GFN1-xTB (tight binding) predicts that ordered W₀.₇₅Mo₀.₂₅S₂ (space group P6̄m2) has a unit-cell volume of 205.7 Å³ and a number of atoms in the cell of 12.

r2SCAN+rVV10 predicts that 1T-zirconium ditelluride (space group P3̄m1) has a cell volume V (3 atoms) of 92.73 Å³.

DFT (PBEsol) gives Fe7GaN2 (space group P4/mmm) a unit-cell volume (Z = 1) of 101.2 Å³.

PET-OMat-S (machine-learned potential) predicts that the barium zinc nitride Ba₂ZnN₂ (space group I4/mmm) has a unit-cell volume (Z = 2) of 231.7 Å³ and a volume per atom of 23.17 Å³.

r2SCAN+rVV10 predicts that 4H polytype of indium antimonide has a unit cell volume (8 atoms) of 277.2 Å³.

HSE06+D3(BJ) predicts that GeSbTe₃ (space group R3̄) has a unit-cell volume (hexagonal axes) of 906.2 Å³ and a number of formula units Z of 6.

GFN1-xTB (tight binding) predicts that ordered Ge₀.₈Sn₀.₂ (space group C2/m) has a unit-cell volume (20 atoms) of 513.3 Å³ and a volume per atom of 25.67 Å³.

MACE-MPA-0 (machine-learned potential) gives Nb5Fe4Au (space group P4/mmm) a cell volume of 152.0 Å³ and a number of formula units Z of 1.

PET-OMat-S (machine-learned potential) gives HfTaRh6 (space group P4/mmm) a volume of the unit cell (8 atoms) of 120.0 Å³.

r2SCAN meta-GGA predicts that MgZnBe2Se4 (space group I-4) has a cell volume V of 328.8 Å³ and a number of formula units Z of 2.

SCAN+rVV10 gives PF3 (space group Ama2) (remark: doubtful: the pseudopotential, basis or grid may have caused an error) a conventional cell volume of 251.5 Å³ and a number of atoms in the cell of 16.

r2SCAN meta-GGA predicts that LaPdGeN (space group P4/nmm) has a cell volume V of 140.6 Å³ and a number of formula units Z of 2.

MACE-MPA-0 (machine-learned potential) gives NbMnIrAl intermetallic (space group F4̄3m) a volume of the unit cell (Z = 4) of 231.7 Å³.

SevenNet-l3i5 (machine-learned potential) predicts that the scandium gallium aluminum oxide Sc₂GaAlO₆ (space group P6̄m2) has a unit-cell volume of 109.7 Å³ and a number of formula units Z of 1.

MACE-MPA-0 (machine-learned potential) predicts that Ti₄Ag intermetallic (space group I4/mmm) has a volume of the conventional unit cell of 173.5 Å³, a number of formula units Z of 2 and a volume per atom of 17.35 Å³.

r2SCAN+rVV10 predicts that Pa3TaSb5 (space group P63/mcm) has a cell volume of 444.4 Å³, a number of formula units Z of 2 and a volume per atom of 24.69 Å³.

PBE+U predicts that the europium iron gallium boride Eu₂Fe₁₅Ga₂B₃ (space group R3̄m) has a unit cell volume (hexagonal axes, Z = 3) of 850.1 Å³ and a volume per atom of 12.88 Å³.

r2SCAN meta-GGA gives WTiC2 (space group P-6m2) a volume of the unit cell of 47.88 Å³ and a number of formula units Z of 1.

DFT (PBEsol) predicts that LiSc₂Mg₂Ti₂C (space group R3̄m) has a unit cell volume (hexagonal axes, 24 atoms) of 446.4 Å³ and a volume per atom of 18.60 Å³.

r2SCAN meta-GGA predicts that the lanthanum beryllium boride LaBeB (space group P6̄m2) has a unit-cell volume (Z = 1) of 49.68 Å³.

BLYP gives GeSi₃ (space group R3m) a cell volume (hexagonal axes) of 532.2 Å³ and a number of formula units Z of 6.

DFT (PBEsol) gives CsO (cesium peroxide) (space group P6₃/mmc) a conventional cell volume of 196.0 Å³ and a number of atoms in the cell of 8.

optB86b-vdW predicts that BaSbAs₂ (space group C2/m) has a conventional cell volume (Z = 4) of 469.8 Å³.

PET-MAD-S 1.6 (machine-learned potential) gives BaSr3ZnCd (space group Amm2) a volume of the conventional unit cell of 487.0 Å³ and a number of formula units Z of 2.